Simulation summary

Compound  Symmetry  Functional  Calculated min. direct gap [eV]
tetragonal magnesium zinc nitride Mg$_{2}$ZnN$_{2}$  P-4m2  hybrid DFT (HSE06)  1.99